SrB2C8 (space group C2/c), temperature: 300 | r2SCAN meta-GGA | lattice thermal conductivity along the c axis at 300 K (BTE, r2SCAN) 19.46 W m⁻¹ K⁻¹
Li2PtI6 (space group R-3) | r2SCAN shifted to the HSE06 gap+SOC | calculated absorption edge offset above E_g 0.37 eV | energy at which direct absorption first reaches 10 per micrometre 1.92 eV | absorption coefficient at 589 nm from direct transitions 25 per μm | theoretical maximum power conversion efficiency of a 0.5 μm thick solar cell from direct absorption 19.6 %
Ru2IrNi2Al5 (space group P4mm), -3% uniaxial strain along [100] | r2SCAN meta-GGA | c 14.50 Å | crystallographic density D_x 8.541 g/cm^3 | ⟨d_NN⟩ 2.515 Å | minimum first-shell coordination distance d_min of Al 2.473 Å | maximum first-shell bond length around aluminum 3.066 Å | average transverse strain 0.929 %
Ir3Te4S2 (space group C2/m) | r2SCAN meta-GGA | Re ε_r at 633 nm wavelength 16 | imaginary dielectric function ε_2(633 nm) 15
K4TlPu3Se8 (space group R-3m) | r2SCAN+rVV10 | Tl atomic magnetic moment μ(Tl) 0.07 μB | Pu atomic magnetic moment μ(Pu) 4.65 μB
Sr2PtGe (space group Cmcm) | r2SCAN+rVV10 | heat of formation -0.8 eV atom⁻¹
CaGeBr (space group R-3m) | HSE06 hybrid DFT | calculated direct gap E_g^dir 0.83 eV | calculated E_g^SOC 0.78 eV
Ba6InGa (space group I4/mmm) | r2SCAN meta-GGA | heat of formation -0.3 eV atom⁻¹
RbKCdO2 (space group I4mm), biaxial ε_∥ = +3%, (001) plane | revTPSS | atomic volume 25 A^3/atom
Pd9Ni2Au (space group P4/mmm), at 6 GPa | DFT (PBEsol) | cell length a 3.809 Å | c 11.37 Å | crystallographic density D_x 12.81 g/cm^3 | ⟨d_NN⟩ 2.653 Å | minimum first-shell coordination distance d_min of Pd 2.643 Å | maximum first-shell bond length around palladium 2.769 Å
La4P2SeBr (space group P2/m) | r2SCAN+rVV10 | interband part of Im ε(ω) at a photon energy of 0.5 eV 29 | interband part of Im ε(ω) at a photon energy of 0.75 eV 16 | interband part of Im ε(ω) at a photon energy of 1 eV 16 | interband part of Im ε(ω) at a photon energy of 1.25 eV 5.7 | interband part of Im ε(ω) at a photon energy of 1.5 eV 2.8 | interband part of Im ε(ω) at a photon energy of 2 eV 1.5
Y2CoIn (space group P4/mmm) | r2SCAN meta-GGA | V_zz(In) -8.60 ×10²¹ V/m² | EFG asymmetry (In) 0.00 | magnitude of e²qQ/h at the In site 161 MHz | maximum indium nuclear quadrupole resonance (NQR) frequency 26.8 MHz